* rhombohedral SnGe7Te8 [R3m, rhombohedral]: r2SCAN+rVV10 compressive thermal stress along a per unit temperature rise in a fixed cell at 300 K 2.1 MPa/K, ∂Pb/∂T at constant strain at 300 K 2.1 MPa/K, ∂Pc/∂T at constant strain at 300 K 1.0 MPa/K
* chalcopyrite GaCuS2 [I-42d, tetragonal]: r2SCAN meta-GGA compressive thermal stress along a per unit temperature rise in a fixed cell at 300 K 2.4 MPa/K, ∂Pb/∂T at constant strain at 300 K 2.4 MPa/K, ∂Pc/∂T at constant strain at 300 K 2.3 MPa/K
* tetragonal Ta [P-421m, tetragonal]: r2SCAN meta-GGA compressive thermal stress along a per unit temperature rise in a fixed cell at 300 K 3.0 MPa/K, ∂Pb/∂T at constant strain at 300 K 3.0 MPa/K, ∂Pc/∂T at constant strain at 300 K 3.8 MPa/K